Simulation summary

formula & space group & case & theory & remark & result \\
\hline
SnO2 & - & Cl migration by the interstitial mechanism, rutile, charge +1 & CCSD(T) embedded in RPA+ & this method missed its lab check & ΔE$_{m}$ ([0 0 1] direction) 0.80 eV \\
Ba$_{2}$Pt$_{2}$Ge & No. 15 & - & DFT (r2SCAN) & - & DOS at E$_{F}$ 0.44 per eV per atom \\
1T-titanium disulfide & - & - & HSE06 with spin–orbit coupling & - & intrinsic Seebeck coefficient along the a axis at 300 K 436 μV/K; intrinsic Seebeck coefficient along the a axis at 600 K 194 μV/K; intrinsic Seebeck coefficient along the a axis at 900 K 105 μV/K; S$_{c}$ (undoped, 300 K) -551 μV/K; S$_{c}$ (undoped, 600 K) 17 μV/K; S$_{c}$ (undoped, 900 K) 204 μV/K \\
LiTlZnSe$_{2}$ & No. 12 & - & DFT (PBEsol) & - & average volume per atom 23.1 Å³ per atom \\